Computed values

compound	symmetry	system	lab value	method	remark	formation enthalpy [eV atom⁻¹]
tetragonal Tl$_{2}$Li$_{2}$SeTe	P4mm	-	-	PBEsol	-	-0.7
tetragonal SrTa$_{2}$Si$_{2}$C	P4/mmm	-	-	PBEsol	-	-0.5
Ti2NbWCo4Al4	Cm	-	-	PBEsol	-	-0.3
tetragonal Zr$_{8}$SiGe$_{3}$	P422	-	-	MACE-MPA-0 (machine-learned potential)	-	-0.7
triclinic MoS$_{3}$	P$\bar{1}$	-	MoS3 (phase not stated): formation enthalpy -257.3 kJ/mol, or -0.6667 eV/atom (298 K)	r2SCAN	-	-0.7
orthorhombic La$_{2}$Ni$_{5}$Ir$_{5}$	Pmmm	-	-	r2SCAN	-	-0.4
PbZnCd2SSe3	Pm	-	-	AM05	doubtful: it includes the strain energy of another functional's geometry	-0.5
tetragonal W$_{3}$Ag$_{2}$Ni	P4/mmm	-	-	PBEsol	-	0.4
Au3In2	P-3m1	-	-	PBEsol	-	-0.2
monoclinic RaS$_{2}$	C2/c	-	-	optB86b-vdW	doubtful: it includes the strain energy of another functional's geometry	-1.5
cubic HfCu$_{4}$Zn	F$\bar{4}$3m	-	-	r2SCAN	-	-0.2
monoclinic LaGdTa$_{2}$O$_{8}$	P2	superlattice period 1 + 1	-	MACE-MPA-0 (machine-learned potential)	-	-3.4
hexagonal WRuCo	P6$_{3}$/mmc	-	-	PET-OMat-S (machine-learned potential)	-	0.0
RaCu(PO4)F	P212121	-	-	r2SCAN+U	-	-2.6
hexagonal Zr$_{2}$Si	P$\bar{6}$2m	-	Zr2Si (CuAl2 type, I4/mcm): formation enthalpy -50 kcal/mol (298 K)	r2SCAN	-	-0.8
wurtzite-derived BeSiN$_{2}$	-	-	-	r2SCAN	-	-1.4